DFT results

Compound & Space group & Method & Result \\
\hline
Ca5MgIn6 & Immm & r²SCAN & Drude plasma frequency 4.31 eV; RMS Fermi velocity 7.42 ×10⁵ m/s; resistivity–mean free path product (ρλ) 21.1 ×10⁻¹⁶ Ω m²; minimum plasma energy ħω_p 3.44 eV; highest plasma frequency ωp in any direction 4.71 eV; ρλ product along the best axis 17.6 ×10⁻¹⁶ Ω m² \\
Mg3Ru2IrSn3 & P-62m & r²SCAN & Drude plasma frequency 3.73 eV; RMS Fermi velocity 4.66 ×10⁵ m/s; resistivity–mean free path product (ρλ) 17.5 ×10⁻¹⁶ Ω m²; minimum plasma energy ħω_p 3.14 eV; highest plasma frequency ωp in any direction 4.00 eV; ρλ product along the best axis 15.7 ×10⁻¹⁶ Ω m² \\
CaFeRuB2 & I-4m2, #119 & r²SCAN & Drude plasma frequency 2.50 eV; RMS Fermi velocity 4.15 ×10⁵ m/s; resistivity–mean free path product (ρλ) 33.7 ×10⁻¹⁶ Ω m²; minimum plasma energy ħω_p 0.52 eV; highest plasma frequency ωp in any direction 3.04 eV; ρλ product along the best axis 22.9 ×10⁻¹⁶ Ω m² \\
Mn2Co2RhIrAl2 & P-4m2, #115 & r²SCAN & Drude plasma frequency 2.30 eV; RMS Fermi velocity 2.22 ×10⁵ m/s; resistivity–mean free path product (ρλ) 24.9 ×10⁻¹⁶ Ω m²; minimum plasma energy ħω_p 2.30 eV; highest plasma frequency ωp in any direction 2.32 eV; ρλ product along the best axis 24.8 ×10⁻¹⁶ Ω m² \\
LaAu2Zn4 & Cmmm & r²SCAN & Drude plasma frequency 5.87 eV; RMS Fermi velocity 7.97 ×10⁵ m/s; resistivity–mean free path product (ρλ) 11.8 ×10⁻¹⁶ Ω m²; minimum plasma energy ħω_p 3.97 eV; highest plasma frequency ωp in any direction 6.67 eV; ρλ product along the best axis 8.81 ×10⁻¹⁶ Ω m² \\
La4RuCu & C2/c, #15 & r²SCAN & Drude plasma frequency 2.33 eV; RMS Fermi velocity 2.33 ×10⁵ m/s; resistivity–mean free path product (ρλ) 22.9 ×10⁻¹⁶ Ω m²; minimum plasma energy ħω_p 2.15 eV; highest plasma frequency ωp in any direction 2.58 eV; ρλ product along the best axis 18.8 ×10⁻¹⁶ Ω m² \\
HfCr4Al & F-43m, #216 & r²SCAN & Drude plasma frequency 2.07 eV; RMS Fermi velocity 1.50 ×10⁵ m/s; resistivity–mean free path product (ρλ) 18.9 ×10⁻¹⁶ Ω m² \\
LiRhP & P4/nmm & r²SCAN & Drude plasma frequency 4.04 eV; RMS Fermi velocity 3.59 ×10⁵ m/s; resistivity–mean free path product (ρλ) 13.2 ×10⁻¹⁶ Ω m²; minimum plasma energy ħω_p 1.93 eV; highest plasma frequency ωp in any direction 4.75 eV; ρλ product along the best axis 9.85 ×10⁻¹⁶ Ω m² \\
BaSr2Zn9 & R-3m & r²SCAN & Drude plasma frequency 4.33 eV; RMS Fermi velocity 6.10 ×10⁵ m/s; resistivity–mean free path product (ρλ) 17.1 ×10⁻¹⁶ Ω m²; minimum plasma energy ħω_p 3.75 eV; highest plasma frequency ωp in any direction 4.59 eV; ρλ product along the best axis 15.4 ×10⁻¹⁶ Ω m² \\
Pt12AuIn3 & P4/mmm & r²SCAN & Drude plasma frequency 4.12 eV; RMS Fermi velocity 3.17 ×10⁵ m/s; resistivity–mean free path product (ρλ) 10.3 ×10⁻¹⁶ Ω m²; minimum plasma energy ħω_p 3.40 eV; highest plasma frequency ωp in any direction 4.43 eV; ρλ product along the best axis 9.01 ×10⁻¹⁶ Ω m² \\
LaScGa3 & Cmcm & r²SCAN & Drude plasma frequency 2.73 eV; RMS Fermi velocity 4.13 ×10⁵ m/s; resistivity–mean free path product (ρλ) 27.9 ×10⁻¹⁶ Ω m²; minimum plasma energy ħω_p 1.75 eV; highest plasma frequency ωp in any direction 3.41 eV; ρλ product along the best axis 18.3 ×10⁻¹⁶ Ω m² \\
Ca5Pd4Ag & P4/mmm, #123 & r²SCAN & Drude plasma frequency 4.55 eV; RMS Fermi velocity 7.55 ×10⁵ m/s; resistivity–mean free path product (ρλ) 19.7 ×10⁻¹⁶ Ω m²; minimum plasma energy ħω_p 4.00 eV; highest plasma frequency ωp in any direction 4.81 eV; ρλ product along the best axis 17.8 ×10⁻¹⁶ Ω m² \\
Ba3La2PuTe6 & C2/m, #12 & r2SCAN+rVV10 & Drude plasma frequency 2.80 eV; RMS Fermi velocity 4.80 ×10⁵ m/s; resistivity–mean free path product (ρλ) 32.9 ×10⁻¹⁶ Ω m²; minimum plasma energy ħω_p 2.67 eV; highest plasma frequency ωp in any direction 2.87 eV; ρλ product along the best axis 31.2 ×10⁻¹⁶ Ω m² \\
Ba5In2Al3Sn & P-6m2 & r²SCAN & Drude plasma frequency 2.23 eV; RMS Fermi velocity 4.57 ×10⁵ m/s; resistivity–mean free path product (ρλ) 49.5 ×10⁻¹⁶ Ω m²; minimum plasma energy ħω_p 1.98 eV; highest plasma frequency ωp in any direction 2.34 eV; ρλ product along the best axis 45.4 ×10⁻¹⁶ Ω m² \\
MgAgZn & P-6m2, #187 & r²SCAN & Drude plasma frequency 7.56 eV; RMS Fermi velocity 12.1 ×10⁵ m/s; resistivity–mean free path product (ρλ) 10.9 ×10⁻¹⁶ Ω m²; minimum plasma energy ħω_p 6.72 eV; highest plasma frequency ωp in any direction 7.94 eV; ρλ product along the best axis 10.0 ×10⁻¹⁶ Ω m² \\
La5YSn3 & P63/mcm, #193 & r²SCAN & Drude plasma frequency 2.44 eV; RMS Fermi velocity 3.26 ×10⁵ m/s; resistivity–mean free path product (ρλ) 29.1 ×10⁻¹⁶ Ω m²; minimum plasma energy ħω_p 1.67 eV; highest plasma frequency ωp in any direction 3.51 eV; ρλ product along the best axis 15.0 ×10⁻¹⁶ Ω m² \\